The (0001) surface of SrMgOsO6 (P-31c) was studied in band alignment in G0W0 (on r²SCAN's bands), where its surface ionisation potential of the most stable crystal face from one-shot GW equals 5.95 eV and its surface EA (G0W0) equals 3.24 eV.